Compound	Symmetry	Case	Functional	AMSET thermopower at n = 10¹⁹ cm⁻³ and T = 300 K [μV/K]	Peak n-type thermoelectric power factor S²σ at 300 K from AMSET [μW/(cm K²)]	Maximum figure of merit zT under electron doping at 300 K using an assumed lattice thermal conductivity
Be2GeO4	P-1	temperature: 300, bands: hse06, carriers: electrons, doping: 19	AMSET (r2SCAN's bands fitted to HSE06's, with spin-orbit coupling)	-184	3.7	0.10